First-principles data

formula, space group, functional, result
Y3RuRh2, #65, r2SCAN, formation energy per atom -0.71 eV per atom
SrNp2F12, I4/mcm, r2SCAN, mean on-site force constant Φ_ii of Sr 115 N/m; mean on-site force constant Φ_ii of Np 572 N/m; mean on-site force constant Φ_ii of F 108 N/m
Ga3PAs2, Imm2, r2SCAN, frequency of the lowest Γ-point optical mode (negative values denote imaginary frequencies) 83.66 cm^-1; mean clamped-ion dielectric constant 10.73; Tr(κ_L)/3 at room temperature 37.89 W/mK; orientation-averaged phonon thermal conductivity at room temperature for isotopically pure material 38.80 W/mK; direction-averaged n(0) 3.276
Sc3Cu2Zn, #123, AM05, formation energy per atom -0.28 eV per atom